{"compound": "Mg4IrAg", "space_group": "C2/m", "method": "DFT (r2SCAN)", "L* value": 79, "a* (CIELAB colour)": 3, "yellowness (b*)": -1, "C* value in CIELAB color space": 3}